DFT results

Nb2RuCo3 (R-3m), +3% biaxial strain in the (0001) plane, other dimensions held | SCAN | D(E) averaged from about 0.2 eV below to about 0.2 eV above E_F 1.528 states/eV per atom
SrMgZn2In2 (P-3m1) | DFT (PBEsol) | D(E) averaged from about 0.2 eV below to about 0.2 eV above E_F 0.399 states/eV per atom